Crystal, Symmetry, System, Functional, Remark, Result
orthorhombic LaScO3, Pnma, "F on O's site, site 4c at 0.47 0.25 0.6, in the growth that favours it most", r2SCAN with HSE06 band edges, further charges may be stable, defect formation energy of the +1 charge state for EF at the valence band edge -4.18 eV; defect formation energy of the -1 charge state for EF at the valence band edge 6.89 eV
inverse Heusler Ti₂CoSi, -, in the unit cell of Ti₂CoGa, DFT-PBEsol, without LO-TO splitting, highest optical phonon frequency at Γ 318 cm^-1